Simulation summary

## rhombohedral Ag1 Br6 Li1 Mn2 in R3, no. 146
r²SCAN+U+rVV10 results
energy above the convex hull: 38 meV atom⁻¹
ρ_calc: 4.67 g/cm³

## monoclinic O6 Pd1 V2 in C2/m, no. 12
r²SCAN results
energy above the convex hull: 47 meV atom⁻¹
cohesive energy of the solid: 5.40 eV per atom
ρ_calc: 5.05 g/cm³

## CsCuInP6O18 in P-1
r²SCAN results
energy above the convex hull: 0.0 meV atom⁻¹
cohesive energy of the solid: 5.12 eV per atom
ρ_calc: 3.28 g/cm³

## Mg2HgTe3 in Cc
r²SCAN+rVV10 results
energy above the convex hull: 12 meV atom⁻¹
cohesive energy of the solid: 2.71 eV per atom
ρ_calc: 5.17 g/cm³
SOC-corrected formation energy: -0.727 eV per atom

## monoclinic Ba4 Ca1 Cr4 Cu2 F28 in C2, no. 5
r²SCAN+U results
energy above the convex hull: 24 meV atom⁻¹
ρ_calc: 4.46 g/cm³

## CaCe2Te4 in I-42d
r²SCAN+rVV10 results
energy above the convex hull: 21 meV atom⁻¹
cohesive energy of the solid: 4.76 eV per atom
ρ_calc: 6.28 g/cm³
SOC-corrected formation energy: -1.762 eV per atom

## trigonal Cs1 Mo1 O6 V1 in P3, no. 143
r²SCAN results
energy above the convex hull: 48 meV atom⁻¹
cohesive energy of the solid: 5.43 eV per atom
ρ_calc: 4.12 g/cm³

## tetragonal N1 O2 Pa1 Sr1 in I4/mcm, no. 140
r²SCAN results
energy above the convex hull: 25 meV atom⁻¹
cohesive energy of the solid: 6.71 eV per atom
ρ_calc: 7.58 g/cm³
SOC-corrected formation energy: -2.995 eV per atom

## TlSbO2 in C2/c
r²SCAN+rVV10 results
energy above the convex hull: 10 meV atom⁻¹
cohesive energy of the solid: 3.93 eV per atom
ρ_calc: 7.47 g/cm³
SOC-corrected formation energy: -1.169 eV per atom

## tetragonal Hg2 Si1 Te4 in I-4, no. 82
r²SCAN+rVV10 results
energy above the convex hull: 0.0 meV atom⁻¹
cohesive energy of the solid: 2.48 eV per atom
ρ_calc: 6.96 g/cm³
SOC-corrected formation energy: -0.153 eV per atom

## monoclinic C6H6CoN8O4 in C2/c, no. 15
r²SCAN+rVV10 results
energy above the convex hull: 276 meV atom⁻¹
cohesive energy of the solid: 4.85 eV per atom
ρ_calc: 2.17 g/cm³

## orthorhombic Al2 Cs2 O10 Si3 in Fdd2, no. 43
r²SCAN results
energy above the convex hull: 13 meV atom⁻¹
cohesive energy of the solid: 6.04 eV per atom
ρ_calc: 3.35 g/cm³

## orthorhombic Cs1 Hg1 Sc1 Te3 in Cmcm, no. 63
r²SCAN+rVV10 results
energy above the convex hull: 4 meV atom⁻¹
cohesive energy of the solid: 3.26 eV per atom
ρ_calc: 6.06 g/cm³
SOC-corrected formation energy: -1.060 eV per atom

## C26H40O2 in P-1
r²SCAN+rVV10 results
energy above the convex hull: 90 meV atom⁻¹
cohesive energy of the solid: 4.58 eV per atom
ρ_calc: 1.21 g/cm³

## orthorhombic Al1 Ca3 P3 in Pnma, no. 62
r²SCAN results
energy above the convex hull: 0.0 meV atom⁻¹
cohesive energy of the solid: 4.13 eV per atom
ρ_calc: 2.50 g/cm³

## SrPuCl4 in C2/c
r²SCAN+U results
energy above the convex hull: 0.0 meV atom⁻¹
ρ_calc: 4.77 g/cm³